First-principles data

When Au3NbS3Te in R3m is calculated with MS1, the unit cell volume (hexagonal axes, 24 atoms) is 630.5 Å³.
We ran GFN1-xTB (tight binding) on B3N2P in Imm2 and found that its conventional cell volume is 93.41 Å³, its number of atoms in the cell is 12 and its volume per atom is 7.784 Å³.
When intermetallic Zr2MnFe3 in R-3m is calculated with r²SCAN, the cell volume (hexagonal axes) is 272.2 Å³ and the number of atoms in the cell is 18.
When CdI2-type iron(II) iodide is calculated with PBE0, the cell volume V is 109.0 Å³ and the number of atoms in the cell is 3.
We ran r²SCAN on CaPN in P21/m and found that its unit cell volume is 99.98 Å³, its number of atoms in the cell is 6 and its volume per atom is 16.66 Å³.
When magnesium rhodium silicide (MgRh2Si) in Fm-3m is calculated with N12, the unit cell volume is 211.2 Å³, the number of atoms in the cell is 16 and the volume per atom is 13.20 Å³.
We ran GGA-PBEsol on Ga4Al2PSb5 in P3m1 and found that its unit-cell volume (Z = 1) is 326.8 Å³.
When intermetallic Th2Au2Sn in P4/mbm is calculated with r²SCAN, the unit cell volume (Z = 2) is 255.6 Å³.